Simulation summary

| Compound | Symmetry | Method | Refractive index at 589 nm (across c) | Refractive index at 589 nm (along c) |
|---|---|---|---|---|
| CmCd$_{3}$P$_{3}$ | #194 | r2SCAN shifted to the HSE06 gap | 4.41 | 4.25 |
| Ba$_{5}$Ho$_{8}$Mn$_{4}$O$_{21}$ | #87 | r2SCAN+U shifted to the HSE06 gap | 2.05 | 2.02 |